Crystal & Space group & Method & Result \\
\hline
ZnCaGe2 & R-3m, No. 166 & r²SCAN & cell volume V (hexagonal axes) 253.1 Å³; number of atoms in the cell 12 \\
Pb2Ge5Si5 & P3m1, No. 156 & PBE & unit-cell volume 301.3 Å³; number of formula units Z 1 \\